- 2H delafossite silver indium oxide: r2SCAN meta-GGA Ag phonon band center 105 cm-1, In phonon band center 174 cm-1, O phonon band center 435 cm-1
- Ca2PtGe3 (P6/mmm): r2SCAN meta-GGA Ca phonon band center 154 cm-1, Pt phonon band center 96 cm-1, Ge phonon band center 162 cm-1